Computed values

With rVV10, we obtain for Ta₃NbTe₈ (space group R3̄m) a lowest optical phonon at the zone centre (negative if imaginary) of 52.75 cm⁻¹.
With DFT (r2SCAN), we obtain for La₂NiS (space group Cmcm) an interband ε2 (0.5 eV) of 49, an interband ε2 (0.75 eV) of 32, an interband ε2 (1 eV) of 24, an interband ε2 (1.25 eV) of 18, an interband ε2 (1.5 eV) of 15 and an interband ε2 (2 eV) of 11.